First-principles data

cubic CdTe, sodium at the cadmium position adjacent to sodium at the cadmium position by HSE06 → metastable (-/2-) charge transition level above the VBM 0.41 eV, metastable (-/2-) charge transition level below the CBM 1.11 eV
Zn₂MoO₄(Se₀.₅Te₀.₅O₃) in P2₁, #4, randomly substituted solid solution by HSE06 → band gap to the lowest conduction band at (0, 0.5, 0.5) on the Brillouin zone boundary 5.06 eV